DFT results

At the r2SCAN meta-GGA level, Bi2MnRhO8 in Cmmm shows an elastic constant (C44) of 68.2 GPa and an elastic constant (C55) of 87.3 GPa.
At the r2SCAN meta-GGA level, TiNb4Mo3 in Pmmm shows an elastic constant (C44) of 88.5 GPa, an elastic constant (C55) of 57.1 GPa and an elastic constant (C66) of 35.6 GPa.
At the r2SCAN meta-GGA level, Ca4Ir7Sb6 in Im-3m shows an elastic constant (C11) of 223 GPa, an elastic constant (C12) of 85.0 GPa and an elastic constant (C44) of 82.7 GPa.
At the r²SCAN+rVV10 level, NaCaBr3 in R-3 shows an elastic constant (C11) of 35.4 GPa, an elastic constant (C12) of 19.3 GPa, an elastic constant (C13) of 17.8 GPa, an elastic constant (C33) of 32.0 GPa, an elastic constant (C44) of 10.4 GPa and an elastic constant (C14) of -1.1 GPa.
At the r²SCAN+rVV10 level, barium tritelluride in P-421m shows an elastic constant (C11) of 47.5 GPa, an elastic constant (C12) of 28.1 GPa, an elastic constant (C13) of 16.3 GPa, an elastic constant (C33) of 48.5 GPa, an elastic constant (C44) of 24.5 GPa and an elastic constant (C66) of 31.1 GPa.
At the r²SCAN+U+rVV10 level, NaFe2(SO3)2(OH)·H2O in P-1 shows an elastic constant (C11) of 122 GPa, an elastic constant (C12) of 38.8 GPa, an elastic constant (C13) of 35.8 GPa, an elastic constant (C22) of 65.6 GPa, an elastic constant (C23) of 38.3 GPa and an elastic constant (C33) of 79.1 GPa.
According to r²SCAN+U, LaMnGeO5 in P-1 has an elastic constant (C24) of 16.0 GPa, an elastic constant (C25) of 1.8 GPa, an elastic constant (C26) of -9.2 GPa, an elastic constant (C34) of -13.1 GPa, an elastic constant (C35) of -24.3 GPa and an elastic constant (C36) of -4.8 GPa.
At the r²SCAN+rVV10 level, K2Sc2NpSe6 in C2/m shows an elastic constant (C11) of 79.2 GPa, an elastic constant (C12) of 24.0 GPa, an elastic constant (C13) of 16.8 GPa, an elastic constant (C22) of 81.2 GPa, an elastic constant (C23) of 18.5 GPa and an elastic constant (C33) of 49.9 GPa.